{"formula": "Ge5Si9", "sg": "R3m", "xc": "GGA-PBEsol", "volume of the conventional unit cell (hexagonal axes, Z = 3) [Å³]": 876.7}
{"formula": "Nb₂As₂P", "sg": "Cm", "xc": "PET-OMat-S (machine-learned potential)", "cell volume V [Å³]": 368.5, "number of atoms in the cell": 20}
{"formula": "MgZn5CdO7", "sg": "Cm", "xc": "GGA-PBEsol", "volume of the conventional unit cell [Å³]": 344.4, "number of formula units Z": 2}
{"formula": "Ca₃Sr₃GeS₈", "sg": "R3̄m", "xc": "SevenNet-0 (machine-learned potential)", "volume of the unit cell (hexagonal axes, Z = 3) [Å³]": 1174, "volume per atom [Å³]": 26.09}
{"formula": "Cu₃HfSe₂S₂", "sg": "Cmm2", "xc": "HSE", "remark": "doubtful: it relaxed to a cell whose proportions differ from the given one's by over 8%", "unit cell volume (16 atoms) [Å³]": 365.7}
{"formula": "SnFe₂CdAg₄O₈", "sg": "C2/m", "xc": "r²SCAN", "unit cell volume [Å³]": 436.2, "number of formula units Z": 2}
{"formula": "NiRhMo₂", "sg": "P4/mmm", "xc": "GGA-PBEsol", "unit cell volume (Z = 1) [Å³]": 54.12}
{"formula": "CuPt-ordered GaInP₂", "sg": "R3m", "xc": "r²SCAN", "conventional cell volume (hexagonal axes) [Å³]": 275.3, "number of formula units Z": 3, "volume per atom [Å³]": 22.94}
{"formula": "VFe2Pd6", "sg": "Fmmm", "xc": "GGA-PBEsol", "remark": "doubtful", "volume of the unit cell (Z = 4) [Å³]": 494.0}
{"formula": "PdCo₃Te₈", "sg": "C2/m", "xc": "GGA-PBEsol", "unit cell volume [Å³]": 532.7, "number of formula units Z": 2}
{"formula": "Mn₂YB₂", "sg": "I4/mmm", "xc": "DFT-LDA", "volume of the unit cell (Z = 2) [Å³]": 112.1}
{"formula": "Hf3Zr", "sg": "Pmm2", "xc": "PET-OMAD-S (machine-learned potential)", "volume of the conventional unit cell [Å³]": 87.58, "number of formula units Z": 1, "volume per atom [Å³]": 21.89}